compound & theory & remark & calculated insulator gap [eV] \\
\hline
interface between a-Mg0.7Al0.3O1.15 and 4H-SiC & dielectric-dependent PBE0 & a learned potential made the glass & 6.147 \\